Computed values

compound	symmetry	method	result
CsKSn$_2$P$_2$	P6$_3$/mmc, No. 194	rev-vdW-DF2	volume of the unit cell 373.7 Å³; number of formula units Z 2
Ti$_3$Ta$_2$VN$_6$	Amm2, No. 38	DFT (PBE)	volume of the unit cell 236.7 Å³; number of formula units Z 2
Ba$_4$BiP$_3$O$_{10}$	P1, No. 1	SevenNet-0+D3(BJ) (machine-learned potential)	volume of the unit cell (Z = 1) 319.6 Å³
ZnBe4Te5	C2	r²SCAN+rVV10	volume of the unit cell 938.0 Å³; number of formula units Z 4